DFT results

formula & symmetry & functional & result \\
\hline
Sr$_{2}$InZrS$_{5}$ & Cmc2$_{1}$ & DFT (r2SCAN) & conventional cell volume 851.0 Å³; number of formula units Z 4 \\
ordered Ta$_{0.5}$Nb$_{0.5}$Mo & C2/m & hybrid DFT (HSE06) & conventional cell volume (8 atoms) 132.1 Å³; volume per atom 16.51 Å³ \\